Simulation summary

Sc2Ni2Au (P4/mbm) was studied in r²SCAN, where its mean Bader charge on scandium atoms equals 1.58 e, its mean Bader charge on nickel atoms equals -0.98 e and its mean Bader charge on gold atoms equals -1.19 e.